When La4GeTe3 (I4/mmm) is calculated with r2SCAN+rVV10, the electronic DOS at the Fermi energy is 0.44 per eV per atom.
We ran RS-DDH on an Al-on-Ga substitution in In2GaN3 (Cc) (on 1 of 6 sublattice sites) and found that its calculated largest eigenvalue gap in the neighborhood of the Fermi level is 1.353 eV and its calculated ε(lowest unoccupied) − ε(highest occupied) is 1.353 eV.
We ran DFT (r2SCAN) on Ti2Rh3Zn2 (C2/m) and found that its optical absorption per unit volume of a small spherical particle in water between 400 and 700 nm is 9.1 μm²/μm³ and its optical absorption per unit volume of a small spherical particle in water between 700 and 1350 nm is 4.2 μm²/μm³.
When Ni2AuAl (Pmmn) is calculated with DFT (r2SCAN), the interband part of Im ε(ω) at a photon energy of 3 eV is 12 and the interband part of Im ε(ω) at a photon energy of 5 eV is 5.8.
When C14H14ClNO6 (P-1) is calculated with r2SCAN+rVV10, the C 2p electron count per atom (filled states) is 2.6, the occupied C 2p band centre relative to the VBM is -5.53 eV, the H 1s electron count per atom (filled states) is 0.6, the occupied H 1s band centre relative to the VBM is -6.00 eV, the O 2p electron count per atom (filled states) is 4.4 and the occupied O 2p band centre relative to the VBM is -4.42 eV.
When KMo2S4 (P2) is calculated with DFT (r2SCAN), the effective mass of electrons is 1.30 m_e.
When HfPd6Zn5 (Cmmm) is calculated with DFT (r2SCAN), the elastic shear modulus is 55.0 GPa, the E-modulus is 148 GPa, the Poisson's ratio ν is 0.35, the calculated density is 10.8 g/cm^3, the bulk modulus B is 160 GPa and the universal anisotropic index is 1.0.
When tetragonal CdGeAs2(101)/tetragonal MgSiAs2(101), coincidence cell 2 is calculated with r2SCAN+rVV10, the interface separation work (W_sep) is 1.66 J m⁻², the minimum film–substrate interatomic distance is 2.35 angstrom and the interfacial dipole is 0.17 eV.
We ran DFT-PBEsol on WCrS6 (P4/nmm) and found that its heat of formation is 0.06 eV per atom.
When spinel MgV2O4 (under uniaxial strain of +1.6% in the [001] direction) is calculated with SevenNet-0 (machine-learned potential) (remark: not the ground state; without LO-TO splitting), the highest phonon wavenumber at q = 0 (without LO–TO splitting) is 589 1/cm.
When CrTiF8 (P-1) is calculated with r2SCAN+U (remark: the magnetic order is undecided), the net spin moment is 0.07 μB per atom.
We ran r2SCAN with HSE06 band edges on O vacancy in Sr4Zr3TiO12 (P-1) (site 2i at 0.44 0.49 0.26) (remark: further charges may be stable) and found that its unpaired electron number in the q = +2 state is 0.00, its unpaired electron number in the q = +1 state is 1 and its unpaired electron number in the q = 0 state is 0.00.
We ran DFT (r2SCAN) on HfNi12Zn3 (Im-3m) and found that its net spin moment is 0.27 μB per atom.
We ran DFT (r2SCAN) on YRh4B4 (P42/n) and found that its optical absorption per unit volume of a small spherical particle in water between 400 and 700 nm is 13 μm²/μm³ and its optical absorption per unit volume of a small spherical particle in water between 700 and 1350 nm is 4.6 μm²/μm³.
We ran DFT (r2SCAN) on a crystalline W3TiN4/amorphous ZrO2 gate stack, with 7 interfacial O atoms per nm² (remark: a learned potential made the glass; this method failed its lab check) and found that its Φ_m,eff is 4.926 eV.
When hole-type charge carriers in Sr2MgBiSb (Cmc21) is calculated with HSE06 + spin-orbit coupling, the thermopower S with 1e+18 carriers/cm³ at 900 K is 507 uV/K, the thermopower S with 1e+19 carriers/cm³ at 900 K is 409 uV/K, the thermopower S with 1e+20 carriers/cm³ at 900 K is 218 uV/K and the thermopower S with 1e+21 carriers/cm³ at 900 K is 61 uV/K.